Computed values

Al2S2Te [I4_1md, tetragonal] by r2SCAN+rVV10 -> energy above hull 0.0 meV/atom, cohesive energy 4.25 eV/atom, density 3.24 g/cm³, formation energy with spin-orbit coupling -1.020 eV/atom
AsSb3Te6 [P2_1/m, monoclinic], p-type conduction by HSE06 + SOC -> highest power factor over relaxation time (300 K) 8.7 ×10¹⁰ W/(m K² s), highest power factor over relaxation time (600 K) 13 ×10¹⁰ W/(m K² s), highest power factor over relaxation time (900 K) 16 ×10¹⁰ W/(m K² s)